Calculated properties

monoclinic Dy2O3 (space group C2/m)
functional: r2SCAN shifted to the HSE06 gap
refractive index at 589 nm (at 11° from a): 1.96
refractive index at 589 nm (at 21° from c): 2.00
refractive index at 589 nm (along b): 2.01
experiment: refractive index = 2.035 (B-type, at 589 nm, only one index listed)

BaLaGa₃O₇ (space group Cmm2)
functional: DFT (r2SCAN)
largest coupling of a longitudinal thickness vibration: 2.1 %
largest longitudinal piezoelectric strain coefficient: 7.1 pC/N
largest longitudinal piezoelectric stress coefficient: 0.56 C/m²
largest transverse coefficient e31,f of a clamped film: 0.55 C/m²
largest longitudinal piezoelectric voltage coefficient: 66.1 mV m/N
largest harvesting figure e31,f²/ε: 2.7 GPa

CdZnGa₄O₈ (space group R3m)
functional: hybrid DFT (HSE06)
theoretical smallest direct gap: 2.700 eV

FeVSbO₆ (space group P4₂nm)
functional: r2SCAN+U and HSE06
static dielectric constant: 34.5